Simulation summary

crystal & space group & functional & result \\
\hline
NiCu2 & Immm & DFT (PBEsol) & cell volume (6 atoms) 65.74 Å³ \\
wolframite-type iron(III) vanadate & - & r2SCAN meta-GGA & volume of the conventional unit cell 118.5 Å³; number of atoms in the cell 12; volume per atom 9.873 Å³ \\
MgSnZn3O5 & Imm2 & DFT-LDA & volume of the unit cell (20 atoms) 250.7 Å³ \\
CoTc & P4/mmm & MACE-MPA-0 (machine-learned potential) & volume of the unit cell 24.99 Å³; number of atoms in the cell 2 \\
LaScTeO6 & P-31c & r2SCAN meta-GGA & unit-cell volume (18 atoms) 253.8 Å³; volume per atom 14.10 Å³ \\
Al6TeO12 & R-3 & DFT (PBEsol) & conventional cell volume (hexagonal axes, Z = 3) 521.2 Å³ \\
yavapaiite-type BaGeP2O8 & C2/m & r2SCAN meta-GGA & unit-cell volume (24 atoms) 312.9 Å³ \\
NaH & Fm-3m & DFT-LDA & unit cell volume (8 atoms) 103.3 Å³ \\
IrGe4 & P3121 & SevenNet-l3i5 (machine-learned potential) & unit-cell volume (Z = 3) 270.9 Å³; volume per atom 18.06 Å³ \\
ThCr2Si2-type LaCo2P2 & - & DFT (PBEsol) & cell volume V 153.7 Å³; number of formula units Z 2; volume per atom 15.37 Å³ \\
YPd4B & P6/mmm & DFT (PBEsol) & volume of the conventional unit cell 186.5 Å³; number of atoms in the cell 12 \\
Li2ScBiS4 & C2/m & DFT (PBEsol) & unit cell volume (Z = 2) 306.1 Å³ \\
Sn3As4 & P6_3/m & DFT (PBE) & unit-cell volume 471.1 Å³; number of formula units Z 2; volume per atom 33.65 Å³ \\
PbSnSSe & Cm & r2SCAN meta-GGA & unit cell volume (24 atoms) 660.3 Å³ \\
3C-silicon carbide & F-43m & DFT (PBEsol) & unit cell volume (Z = 4) 83.80 Å³; volume per atom 10.47 Å³ \\
Ta3VW2C3 & P3m1 & PET-OMat-S (machine-learned potential) & volume of the unit cell 117.2 Å³; number of formula units Z 1 \\